Pb₃CaTe₄ in No. 166 (temperature: 600, bands: hse06, carriers: holes, doping: 19) was studied in derived from AMSET without the carriers' screening of phonons (r2SCAN's bands fitted to HSE06's, with spin-orbit coupling), and from the phonons' Boltzmann equation (r2SCAN+rVV10), where its ZT_max (p-type, T = 600 K, κph scaled from 300 K) equals 0.248.
BiAlCdTe in No. 160 was studied in derived from AMSET without the carriers' screening of phonons (r2SCAN's bands fitted to HSE06's, with spin-orbit coupling), and from the phonons' Boltzmann equation (r2SCAN+rVV10), where its ZT_max (p-type, T = 600 K, κph scaled from 300 K) equals 0.219.